Mo-Ir-Al compound MoIr4Al5 [P4/mmm]
functional: HSEsol
V/N: 13.4 Å^3/atom

platinum palladium vanadium silicide PtPdV6Si4 [Pm]
functional: DFT (PBEsol)
V/N: 13.2 Å^3/atom